Computed values

NiAlSi [F-43m, #216] was studied in r2SCAN meta-GGA, where its volume of the unit cell equals 164.5 Å³ and its number of formula units Z equals 4.